TaFeIrGa in F-43m; r2SCAN; energy above hull 20 meV/atom; cohesive energy 6.09 eV/atom; states at Fermi level 0.29 per eV per atom; unenhanced Sommerfeld coefficient 2.72 mJ/(mol K²); density 14.45 g/cm³; formation energy with spin-orbit coupling -0.442 eV/atom
calcium nickel copper antimonide Ca3Ni2Cu2Sb4 in P-3m1, no. 164; r2SCAN; energy above hull 68 meV/atom; cohesive energy 3.66 eV/atom; states at Fermi level 0.47 per eV per atom; unenhanced Sommerfeld coefficient 12.1 mJ/(mol K²); density 5.64 g/cm³; formation energy with spin-orbit coupling -0.612 eV/atom
Ca-Au-In-Ga compound CaAu4InGa2 in R-3m, no. 166; r2SCAN; energy above hull 94 meV/atom; cohesive energy 3.38 eV/atom; states at Fermi level 0.36 per eV per atom; unenhanced Sommerfeld coefficient 6.72 mJ/(mol K²); density 10.95 g/cm³; formation energy with spin-orbit coupling -0.399 eV/atom
hafnium vanadium antimonide HfVSb in I4/mmm, no. 139; r2SCAN; energy above hull 12 meV/atom; cohesive energy 4.95 eV/atom; states at Fermi level 0.49 per eV per atom; unenhanced Sommerfeld coefficient 3.48 mJ/(mol K²); density 10.06 g/cm³; formation energy with spin-orbit coupling -0.427 eV/atom
Ti-Ta-Mn compound TiTaMn2 in P4/mmm, no. 123; r2SCAN; energy above hull 15 meV/atom; cohesive energy 4.89 eV/atom; states at Fermi level 0.52 per eV per atom; unenhanced Sommerfeld coefficient 4.88 mJ/(mol K²); density 10.29 g/cm³; formation energy with spin-orbit coupling -0.122 eV/atom
uranium tin nitride U2SnN2 in I4/mmm, no. 139; r2SCAN; energy above hull 0.0 meV/atom; cohesive energy 6.07 eV/atom; states at Fermi level 0.90 per eV per atom; unenhanced Sommerfeld coefficient 10.55 mJ/(mol K²); density 10.7 g/cm³; formation energy with spin-orbit coupling -1.374 eV/atom
Zr-Ir-Zn compound Zr4IrZn3 in Pmmm, no. 47; r2SCAN; energy above hull 44 meV/atom; cohesive energy 4.75 eV/atom; states at Fermi level 0.54 per eV per atom; unenhanced Sommerfeld coefficient 10.24 mJ/(mol K²); density 8.59 g/cm³; formation energy with spin-orbit coupling -0.464 eV/atom
SrLa3Ru in Pm-3m; r2SCAN; energy above hull 65 meV/atom; cohesive energy 4.13 eV/atom; states at Fermi level 0.80 per eV per atom; unenhanced Sommerfeld coefficient 9.40 mJ/(mol K²); density 5.38 g/cm³
strontium palladium silicide Sr2Pd2Si in Fdd2, no. 43; r2SCAN; energy above hull 0.0 meV/atom; cohesive energy 4.04 eV/atom; states at Fermi level 0.12 per eV per atom; unenhanced Sommerfeld coefficient 1.40 mJ/(mol K²); density 5.88 g/cm³
palladium rhodium telluride Pd2RhTe4 in C2/m, no. 12; r2SCAN; energy above hull 51 meV/atom; cohesive energy 3.61 eV/atom; states at Fermi level 0.49 per eV per atom; unenhanced Sommerfeld coefficient 8.12 mJ/(mol K²); density 8.55 g/cm³; formation energy with spin-orbit coupling -0.359 eV/atom
Hf-Pd-In compound HfPd12In3 in P4/mmm, no. 123; r2SCAN; energy above hull 17 meV/atom; cohesive energy 4.52 eV/atom; states at Fermi level 0.56 per eV per atom; unenhanced Sommerfeld coefficient 21.3 mJ/(mol K²); density 11.71 g/cm³; formation energy with spin-orbit coupling -0.592 eV/atom
silver silicide AgSi23 in Pm-3n, no. 223; r2SCAN; energy above hull 136 meV/atom; cohesive energy 4.46 eV/atom; states at Fermi level 0.11 per eV per atom; unenhanced Sommerfeld coefficient 6.0 mJ/(mol K²); density 2.37 g/cm³
Ba-Mg-Zn-In compound Ba2Mg6ZnIn in R-3m, no. 166; r2SCAN; energy above hull 75 meV/atom; cohesive energy 1.96 eV/atom; states at Fermi level 0.46 per eV per atom; unenhanced Sommerfeld coefficient 10.8 mJ/(mol K²); density 3.33 g/cm³
ordered ScTa0.5Nb0.5Ge in P-4m2, no. 115; r2SCAN; energy above hull 0.0 meV/atom; cohesive energy 5.73 eV/atom; states at Fermi level 0.43 per eV per atom; unenhanced Sommerfeld coefficient 3.06 mJ/(mol K²); density 7.42 g/cm³; formation energy with spin-orbit coupling -0.694 eV/atom
Ta-Nb-Mo-Fe compound TaNbMoFe in F-43m, no. 216; r2SCAN; energy above hull 79 meV/atom; cohesive energy 6.21 eV/atom; states at Fermi level 0.48 per eV per atom; unenhanced Sommerfeld coefficient 4.52 mJ/(mol K²); density 11.37 g/cm³; formation energy with spin-orbit coupling -0.045 eV/atom
Zr3CBiN in P-3m1; r2SCAN; energy above hull 110 meV/atom; cohesive energy 6.36 eV/atom; states at Fermi level 0.44 per eV per atom; unenhanced Sommerfeld coefficient 6.18 mJ/(mol K²); density 8.59 g/cm³; formation energy with spin-orbit coupling -1.059 eV/atom
Mg-In-Ga compound Mg6In8Ga in R-3, no. 148; r2SCAN; energy above hull 69 meV/atom; cohesive energy 2.21 eV/atom; states at Fermi level 0.36 per eV per atom; unenhanced Sommerfeld coefficient 12.6 mJ/(mol K²); density 5.11 g/cm³
Eu-Cd-Tl-Pb compound Eu4Cd2TlPb in P4/mmm, no. 123; r2SCAN; energy above hull 0.0 meV/atom; cohesive energy 2.51 eV/atom; states at Fermi level 0.57 per eV per atom; unenhanced Sommerfeld coefficient 10.64 mJ/(mol K²); density 8.42 g/cm³; formation energy with spin-orbit coupling -0.565 eV/atom
calcium aluminum germanide Ca2Al3Ge in R-3m, no. 166; r2SCAN; energy above hull 53 meV/atom; cohesive energy 3.55 eV/atom; states at Fermi level 0.38 per eV per atom; unenhanced Sommerfeld coefficient 5.46 mJ/(mol K²); density 3.13 g/cm³
mercury ruthenium fluoride Hg2RuF6 in C2/m, no. 12; r2SCAN+rVV10; energy above hull 0.0 meV/atom; cohesive energy 3.20 eV/atom; states at Fermi level 0.19 per eV per atom; unenhanced Sommerfeld coefficient 4.14 mJ/(mol K²); density 7.58 g/cm³; formation energy with spin-orbit coupling -1.692 eV/atom
Y-Pt-In compound Y6Pt2In in Immm, no. 71; r2SCAN; energy above hull 22 meV/atom; cohesive energy 5.09 eV/atom; states at Fermi level 0.74 per eV per atom; unenhanced Sommerfeld coefficient 15.75 mJ/(mol K²); density 7.11 g/cm³; formation energy with spin-orbit coupling -0.816 eV/atom
Ti2RuIr in Fm-3m; r2SCAN; energy above hull 35 meV/atom; cohesive energy 6.56 eV/atom; states at Fermi level 0.95 per eV per atom; unenhanced Sommerfeld coefficient 9.00 mJ/(mol K²); density 11.06 g/cm³; formation energy with spin-orbit coupling -0.866 eV/atom
La-Zn-Ga compound LaZn5Ga7 in Imm2, no. 44; r2SCAN; energy above hull 101 meV/atom; cohesive energy 2.54 eV/atom; states at Fermi level 0.33 per eV per atom; unenhanced Sommerfeld coefficient 10.0 mJ/(mol K²); density 7.00 g/cm³
CaZrAs2 in R3m; r2SCAN; energy above hull 87 meV/atom; cohesive energy 4.70 eV/atom; states at Fermi level 0.17 per eV per atom; unenhanced Sommerfeld coefficient 1.60 mJ/(mol K²); density 4.96 g/cm³